{"compound": "IrMn₂O₆", "space_group": "P4₂/mnm", "method": "r2SCAN+U", "unit-cell volume (Z = 2) [Å³]": 179.5}
{"compound": "Fe3GeO4", "space_group": "I-42m", "method": "HSE06", "remark": "not the ground state", "cell volume V (Z = 2) [Å³]": 207.0}
{"compound": "UBaRa₂O₆", "space_group": "P1", "method": "r2SCAN", "cell volume [Å³]": 422.4, "number of atoms in the cell": 20}
{"compound": "TiTa₂V₃C₆", "space_group": "P4mm", "method": "r2SCAN+SOC", "conventional cell volume [Å³]": 119.6, "number of atoms in the cell": 12, "volume per atom [Å³]": 9.965}
{"compound": "HfScN₂", "space_group": "I4₁/amd", "method": "r2SCAN", "volume of the unit cell (16 atoms) [Å³]": 182.6, "volume per atom [Å³]": 11.41}
{"compound": "SnAg₅Se₅", "space_group": "C2/m", "method": "r2SCAN", "unit cell volume (22 atoms) [Å³]": 498.3}
{"compound": "InCuSbS₄", "space_group": "Imma", "method": "HSE06", "unit cell volume (Z = 4) [Å³]": 597.0}
{"compound": "AlZn₃Mg₂", "space_group": "R3̄m", "method": "MACE-MPA-0 (machine-learned potential)", "conventional cell volume (hexagonal axes) [Å³]": 309.0, "number of atoms in the cell": 18, "volume per atom [Å³]": 17.17}
{"compound": "B2 PdY", "method": "r2SCAN", "volume of the unit cell (Z = 1) [Å³]": 42.80}
{"compound": "Fe5Sb2As2", "space_group": "Imm2", "method": "PBEsol", "volume of the conventional unit cell (18 atoms) [Å³]": 263.5}
{"compound": "γ'-MoC", "space_group": "P63/mmc", "method": "PBEsol", "unit cell volume (8 atoms) [Å³]": 81.95}
{"compound": "lithium superoxide", "space_group": "Fm3̄m", "method": "MACE-MPA-0 (machine-learned potential)", "unit cell volume (Z = 4) [Å³]": 121.2}